When ordered Cd₀.₆₂₅Hg₀.₃₇₅S (space group P3m1) ((11-20)-plane biaxial strain: +1.6%) is calculated with HSE06, the calculated VBM–CBM gap is 1.13 eV.
When rock-salt HgSe (space group Fm-3m) is calculated with HSE06, the DOS near EF (about ±0.2 eV) is 0.398 states/eV per atom and the mean Fermi velocity ⟨vF⟩ is 6.673 10⁵ m/s.
When conduction-band electrons in BaCaZnTe₃ (space group Cmcm) is calculated with r2SCAN+SOC, the thermopower S with 1e+18 carriers/cm³ at 900 K is -550 uV/K, the thermopower S with 1e+19 carriers/cm³ at 900 K is -354 uV/K and the thermopower S with 1e+20 carriers/cm³ at 900 K is -177 uV/K.
We ran MACE-MPA-0 (machine-learned potential) on S at the P position (SP) in MgNiP (space group P6₃/mmc) (site fraction 1/8) and found that its substitution energy is -0.35 eV.
When CaGaSn (space group P63/mmc) (at 1 GPa) is calculated with r2SCAN, the lattice parameter a is 4.450 angstrom, the c-axis lattice parameter is 17.55 angstrom, the mass density is 5.044 g/cm3, the mean nearest-neighbour (NN) spacing is 2.855 angstrom, the distance from calcium to the closest atom in its first coordination shell is 2.956 angstrom and the first-shell Ca bond distance (max.) is 3.259 angstrom.
When Ca₃Ni₃Ga (space group Cmcm) is calculated with r2SCAN, the interband ε2 at 3 eV is 9.1 and the interband ε2 at 5 eV is 3.4.
We ran r2SCAN+SOC on Bi₂Sb₂S₃ (space group R-3m) (remark: The undoped crystal's own electrons and holes change the coefficient by 10 μV/K or more up to 10¹⁸ per cm³ at 300 K, up to 10²⁰ at 600 K and up to 10²⁰ at 900 K, and the second set's often at heavier doping and lower temperature too. Those values, of which some even have their sign reversed, hang on the gap, and on giving electrons and holes the same relaxation time. r2SCAN usually makes a gap too narrow. HSE06 gives these bands a gap of 0.20 eV) and found that its electrical conductivity per relaxation time σ/τ of the undoped material at room temperature is 0.18 ×10¹⁸ per Ω m s, its electrical conductivity per relaxation time σ/τ of the undoped material at 600 K is 2.2 ×10¹⁸ per Ω m s and its electrical conductivity per relaxation time σ/τ of the undoped material at 900 K is 6.4 ×10¹⁸ per Ω m s.
When HfPt₂Ni (space group I4/mmm) is calculated with PBEsol, the ab-plane electron-phonon resistivity at room temperature is 14.48 micro-ohm cm, the phonon resistivity ρph parallel to c at room temperature is 11.97 micro-ohm cm, the electron-phonon coupling constant λ is 0.178 and the mean free path of electrons at room temperature is 12.15 nm.
When Be₂HgZn₂Te₅ (space group I-4m2) is calculated with r2SCAN, the ΔHf is -0.41 eV/atom.
When rubidium hexafluoroniobate(V) (space group R-3) is calculated with r2SCAN (remark: without LO-TO splitting), the highest Γ-point phonon frequency is 669 cm^-1.
When a H interstitial defect (Hᵢ) in 3R β-cuprous thiocyanate (space group R3m) (at the defect's most favorable μ limit) is calculated with r2SCAN with HSE06 band edges, the defect formation energy of the +1 charge state for EF at the valence band edge is 1.26 eV, the defect formation energy of the 0 charge state for EF at the valence band edge is 1.41 eV and the defect formation energy of the -1 charge state for EF at the valence band edge is 2.52 eV.
We ran HSE06 on Lu at the Hf position (LuHf) in o-hafnium(IV) oxide (space group Pca2₁) and found that its acceptor level (0/−) above Ev is 0.57 eV and its acceptor level (0/−) below Ec is 5.51 eV.
When NdMg₂(111) grown on Be₂C(111) is calculated with r2SCAN+rVV10 (remark: this method failed a lab check: work of separation), the ideal work of separation is 1.26 J/m^2.
When LaRuAl₁₁ (space group C2/m) is calculated with r2SCAN, the C44 is 47.5 GPa, the C55 is 53.9 GPa, the C66 is 64.6 GPa, the C15 is -2.0 GPa, the C25 is -11.8 GPa and the C35 is 5.3 GPa.
We ran r2SCAN on Pr₃UO₆Cl₃ (space group P6₃/m) (at T = 600 K) and found that its median group velocity of heat-carrying phonons along the direction of lowest thermal conductivity is 1.9 km/s and its median lifetime of heat-carrying phonons along the direction of lowest thermal conductivity is 3.4 ps.
We ran r2SCAN+rVV10 on In₂PaBr₄Cl₂ (space group C2/m) and found that its minimum Pa–Cl interatomic distance is 2.60 angstrom, its minimum Pa–Br interatomic distance is 2.81 angstrom and its minimum In–Cl interatomic distance is 3.17 angstrom.
We ran r2SCAN+SOC on MgZrN2 (space group I41/amd) (remark: The undoped crystal's own electrons and holes change the coefficient by 10 μV/K or more up to 10¹⁸ per cm³ at 900 K, and the second set's often at heavier doping and lower temperature too. Those values hang on the gap, and on giving electrons and holes the same relaxation time. r2SCAN usually makes a gap too narrow. HSE06 gives these bands a gap of 1.57 eV) and found that its electrical conductivity per relaxation time σ/τ of the undoped material at 600 K is 0.00037 ×10¹⁸ per Ω m s and its electrical conductivity per relaxation time σ/τ of the undoped material at 900 K is 0.018 ×10¹⁸ per Ω m s.
When a La vacancy defect (VLa) in La₂ZnPtO₆ (space group P2₁/c) (at the defect's most favorable μ limit) is calculated with r2SCAN with HSE06 band edges (remark: further charges may be stable), the defect formation enthalpy with the Fermi energy at midgap is 1.94 eV.
When ScZr₅Ru₆ (space group Cmmm) is calculated with r2SCAN, the unscreened Drude ħω_p is 4.80 eV, the lowest plasmon energy is 11.57 eV, the solar-weighted absorptance of an optically thick sample is 46 %, the visible light transmission (VLT) through a 10 nm film is 23 %, the hyperbolic window width is 0.00 eV and the average interband contribution to Im(ε) in the 800–2500 nm range is 22.
We ran HSE06 on Ru₈Ga₄Sn₉ (space group C2/c) and found that its calculated direct band gap is 0.32 eV.
We ran r2SCAN with HSE06 band edges on O vacancy in Sr4Hf3SnO12 (space group P-1) (site 2i at 0.43 0.51 0.75) (remark: further charges may be stable) and found that its emission FWHM at room temperature for hole capture in charge state 0 is 0.68 eV.
When CaNiGa₃ (space group I4mm) is calculated with r2SCAN, the modulus of rigidity is 34.4 GPa, the Young's modulus E is 90.1 GPa, the Poisson's ratio σ is 0.31, the mass density is 5.71 g/cm3, the bulk modulus is 77.7 GPa and the universal anisotropy index A^U is 0.48.
When VRh6Pd (space group P4/mmm) is calculated with r2SCAN, the 3d orbital population per V atom (occupied states) is 3.7, the DOS-weighted average of E − EF over occupied V 3d states is -2.41 eV, the 4d orbital population per Rh atom (occupied states) is 8.2, the DOS-weighted average of E − EF over occupied Rh 4d states is -2.97 eV, the 4d orbital population per Pd atom (occupied states) is 9.2 and the DOS-weighted average of E − EF over occupied Pd 4d states is -3.30 eV.
We ran a dielectric-dependent hybrid+SOC on β-Al0.75Ga1.25O3/β-Al1.25In0.25Ga0.5O3 on β-Ga2O3(010) (remark: this method failed a lab check: barrier for holes) and found that its band offset VBM(β-Al₀.₇₅Ga₁.₂₅O₃) − VBM(β-Al₁.₂₅In₀.₂₅Ga₀.₅O₃) is 0.148 eV.
When InZrTe (space group P4/nmm) is calculated with r2SCAN+rVV10, the magnetic moment is 0.00 Bohr magnetons per atom.
We ran r2SCAN on Ba8Ca3 (space group C2/m) and found that its C11 is 24.8 GPa, its C12 is 1.1 GPa, its C13 is 5.1 GPa, its C22 is 18.8 GPa, its C23 is 6.8 GPa and its C33 is 16.2 GPa.
When Ca₃Mn₄Si₄ (space group I-43m) is calculated with r2SCAN, the principal component of the electric field gradient at the calcium site is -4.51 ×10²¹ V/m², the electric field gradient asymmetry η at the calcium nucleus is 0.05, the Ca quadrupolar coupling constant CQ (absolute value) is 4.45 MHz, the max. NQR freq. (Ca) is 0.953 MHz, the principal component of the electric field gradient at the manganese site is -3.59 ×10²¹ V/m² and the electric field gradient asymmetry η at the manganese nucleus is 0.92.
We ran r2SCAN on Sn(PF₆)F (space group P1) (remark: signs depend on the cell's orientation) and found that its nonlinear optical coefficient d31 is -0.10 pm/V, its nonlinear optical coefficient d12 is -0.05 pm/V, its nonlinear optical coefficient d14 is -0.04 pm/V and its nonlinear optical coefficient d23 is 0.00 pm/V.
When CuAg₁₄In (space group Amm2) is calculated with r2SCAN, the (ρλ)_max (worst transport axis) is 11.8 ×10⁻¹⁶ Ω m².
We ran r2SCAN+rVV10 on alpha-beryllium dibromide (at T = 300 K) and found that its κ_lat (a axis) is 0.66 W m-1 K-1, its κph ∥ b is 0.59 W m-1 K-1 and its c-axis lattice thermal conductivity is 6.8 W m-1 K-1.
We ran r2SCAN on YTaIr (space group Imma) and found that its C11 is 241 GPa, its C12 is 94.2 GPa, its C13 is 160 GPa, its C22 is 299 GPa, its C23 is 102 GPa and its C33 is 272 GPa.
We ran HSE06 on a neutral H interstitial defect (Hᵢ) in Y₂LuAlO₆ (space group R-3) (30-atom simulation cell) and found that its calculated largest Eg near the Fermi energy is 4.774 eV, its calculated HOMO-LUMO gap is 0.957 eV, its net spin magnetic moment per cell is 1 μ_B and its maximum spin magnetic moment on a single atom is 0.148 μ_B.